compound	symmetry	functional	result
Ba27O26Te	Fm-3m	PBE0	total spin moment 0.00 μB/formula unit
GeAs4Te4	P-3m1	r2SCAN+rVV10	net magnetic moment per formula unit 0.00 μB